Rb$_{2}$Cd$_{3}$Cl$_{8}$ (C2/m, No. 12) by r2SCAN+rVV10 => mean Bader basin volume V$_{Bader}$ of Rb 27.9 Å^3, mean Bader basin volume V$_{Bader}$ of Cd 16.0 Å^3, mean Bader basin volume V$_{Bader}$ of Cl 32.4 Å^3
ReSbO$_{6}$ (P2$_{1}$/m, No. 11) by DFT-HSE06 => calculated energy gap 2.95 eV
ScTaGe (I4/mmm, No. 139) by DFT-r2SCAN => calculated energy gap 0.00 eV
BaAu2O4 (I41/a) by r2SCAN with spin–orbit coupling (remark: The holes are so heavy that they may hop rather than move in bands, which the calculation assumes) => intrinsic carrier concentration at 900 K 3e+16 per cm³
chalcopyrite copper gallium disulfide, +0.75% uniaxial strain along [100] by PET-OMat-S (machine-learned potential) => E$_{strained}$ − E$_{unstrained}$ 0.219 meV/atom, uniaxial stress (tension positive) 0.471 GPa
SiC$_{2}$F$_{8}$ (C2, No. 5) by optB86b-vdW => magnetic moment 0.00 μB/atom
Mg$_{3}$V$_{2}$O$_{8}$ (magnesium orthovanadate) (R$\bar{3}$m, No. 166), interstitial H atom (H$_{\mathrm{i}}$) by r2SCAN with HSE06 band edges => ZPL position for hole capture by a center of charge 0 3.14 eV, reorganisation energy λ for hole capture by a centre of charge 0 1.12 eV, average phonon energy for hole capture in charge state 0 76 meV, lower limit of the Huang-Rhys parameter for hole capture at q = 0 14.7, classical barrier for nonradiative hole capture in charge state 0 0.90 eV, photoluminescence peak energy for radiative recombination of a valence-band hole with the defect in charge state 0 2.01 eV
Li$_{2}$Pd$_{3}$B (P4$_{3}$32, No. 212) by revPBE => lattice parameter a 6.865 Å [experiment: a = 6.753 Å (filled β-Mn type)]